Q: What does r2SCAN+rVV10 give for Nb(110) deposited on C-terminated Ti3AlC(001)?
A: The interfacial work of separation is 3.99 J/m², the work of adhesion (limited to the metal's work of cohesion) is 3.99 J/m², the Young contact angle θY is 53 degrees and the interfacial separation is 1.81 Å.

Q: What does r2SCAN+rVV10 give for P-4m2 InGaSb2(112) [zincblende (110)] on Pmmm KAuO2(010)?
A: The interfacial work of separation is 0.278 J/m², the shortest interatomic distance across the interface is 3.41 Å and the interface dipole Δ is 1.37 eV.

Q: What does r2SCAN+rVV10 give for rhombohedral Al2O3(0001) with a Ge(111) overlayer?
A: The interfacial work of separation is 0.788 J/m², the shortest interatomic distance across the interface is 1.99 Å and the interface dipole Δ is 1.17 eV.

Q: What does r2SCAN+rVV10 give for ScB2(10-11) with a Cu3Au(111) overlayer?
A: The interfacial work of separation is 3.04 J/m², the shortest interatomic distance across the interface is 2.11 Å and the work function of Cu3Au minus that of ScB2 is 1.22 eV.

Task: estimate the r2SCAN+rVV10 result for P6222 TaGe2(0001) on P-4m2 InGaSb2(100) [zincblende (110)] (remark: this method failed a lab check: work of separation).
Answer: interfacial work of separation 1.21 J/m²

Task: estimate the r2SCAN+rVV10 result for MgO(100) with a Co2AlSi2(01-11) overlayer (remark: this method failed a lab check: work of separation).
Answer: interfacial work of separation 0.965 J/m²

Q: What does r2SCAN+rVV10 give for TiSi(110) with a Mn5Ge3(10-10) overlayer?
A: The interfacial work of separation is 2.57 J/m², the shortest interatomic distance across the interface is 2.53 Å and the work function of Mn5Ge3 minus that of TiSi is 0.48 eV.

Q: What does r2SCAN+rVV10 give for P42/mnm GeO2(110) on P63/mmc YCuO2(11-22), fit 2?
A: The interfacial work of separation is 1.72 J/m², the shortest interatomic distance across the interface is 1.79 Å and the interface dipole Δ is 1.36 eV.